Calculated properties

YGa5AlN7 in R3m, rhombohedral was studied in DFT-PBEsol, where its cell volume V (hexagonal axes) equals 417.8 Å³, its number of atoms in the cell equals 42 and its volume per atom equals 9.948 Å³.
Within DFT-r2SCAN, IrGa in P213, cubic is found to have a cell volume V of 115.0 Å³ and a number of formula units Z of 4.
YGa3Te6 in P-31c, trigonal was studied in r2SCAN+rVV10, where its cell volume V (Z = 2) equals 800.6 Å³.
Within r2SCAN+rVV10, InTaF6 in R-3, rhombohedral is found to have a cell volume V (hexagonal axes, Z = 3) of 371.5 Å³ and a volume per atom of 15.48 Å³.
Th2Al in I4/mcm, tetragonal was studied in DFT-r2SCAN, where its cell volume V equals 338.9 Å³, its number of formula units Z equals 4 and its volume per atom equals 28.24 Å³.
Within r2SCAN+U+rVV10, BiNiO4 in I41md, tetragonal is found to have a cell volume V (24 atoms) of 278.4 Å³.
Within DFT-HSE06, PbGaAlSe4 in P4/nbm, tetragonal is found to have a cell volume V of 372.2 Å³ and a number of formula units Z of 2.
InAl5P3Sb3 in P3m1 was studied in DFT-r2SCAN, where its cell volume V equals 306.9 Å³ and its number of formula units Z equals 1.
Within DFT (LDA), CdZnSeTe in R3m is found to have a cell volume V (hexagonal axes, 12 atoms) of 324.2 Å³ and a volume per atom of 27.02 Å³.
Li2MgPt4Zn in P4/mmm, tetragonal was studied in DFT-r2SCAN, where its cell volume V equals 109.7 Å³ and its number of formula units Z equals 1.
Within EAM (force field), D022 WNi3 is found to have a cell volume V of 94.37 Å³ and a number of atoms in the cell of 8.
Rb3Pt2Ag in Ibam, orthorhombic was studied in r2SCAN+rVV10, where its cell volume V (24 atoms) equals 857.0 Å³ and its volume per atom equals 35.71 Å³.
Within rVV10, Fr4ZnAs2 in R-3m, rhombohedral is found to have a cell volume V (hexagonal axes, Z = 3) of 996.7 Å³.
AlIn3N4 in P-43m, cubic was studied in PET-OMat-S (machine-learned potential), where its cell volume V equals 116.3 Å³ and its number of formula units Z equals 1.
LaZnGe3 in I-4m2, tetragonal was studied in DFT-HSE06, where its cell volume V (10 atoms) equals 213.5 Å³ and its volume per atom equals 21.35 Å³.
Within WC, antifluorite lithium oxide is found to have a cell volume V of 98.72 Å³, a number of atoms in the cell of 12 and a volume per atom of 8.226 Å³.
MnTa2NbO8 in Imm2 was studied in DFT-PBEsol (remark: not the ground state), where its cell volume V equals 277.0 Å³, its number of formula units Z equals 2 and its volume per atom equals 11.54 Å³.
Within optPBE-vdW, ScCuSe2 in R-3m, rhombohedral is found to have a cell volume V (hexagonal axes, 12 atoms) of 308.6 Å³.
W3ReS6Se2 in P3m1 was studied in GFN1-xTB (tight binding) (remark: doubtful: it relaxed to a cell whose proportions differ from the given one's by over 8%), where its cell volume V equals 210.6 Å³, its number of atoms in the cell equals 12 and its volume per atom equals 17.55 Å³.
Within DFT-PBEsol, Nb4Rh4BiSb3 in P-43m, cubic is found to have a cell volume V (12 atoms) of 235.6 Å³.
Within DFT-r2SCAN, U3O8 in P-62m is found to have a cell volume V of 165.8 Å³ and a number of atoms in the cell of 11.
Within RPBE, palladium silicide (Pd2Si) in I4/mmm, tetragonal is found to have a cell volume V of 96.53 Å³ and a number of formula units Z of 2.
Within rev-vdW-DF2, MoReSe4 in P-6m2, hexagonal is found to have a cell volume V (6 atoms) of 121.6 Å³ and a volume per atom of 20.27 Å³.
Within DFT-HSE06, TiCr3N4 in Pm-3m (remark: not the ground state) is found to have a cell volume V of 72.62 Å³ and a number of atoms in the cell of 8.